Computed values

[r2SCAN+rVV10] HfO2(210) [Pca21]/WC(11-20) [P-6m2] junction (remark: this method missed its lab check): film material's bulk k-value (static, out-of-plane) = 19.4, bulk-crystal electronic permittivity of the film material in the film's out-of-plane direction = 4.71
[r2SCAN+rVV10] LaLuO3(111) [Pnma]/Cu(110) [Fm-3m] junction (remark: this method missed its lab check): film material's bulk k-value (static, out-of-plane) = 28.1, bulk-crystal electronic permittivity of the film material in the film's out-of-plane direction = 4.44
[r2SCAN+rVV10] BaZrO3(100) [Pm-3m]/RuO2(100) [P42/mnm] junction (remark: this method missed its lab check): film material's bulk k-value (static, out-of-plane) = 50.1, bulk-crystal electronic permittivity of the film material in the film's out-of-plane direction = 4.51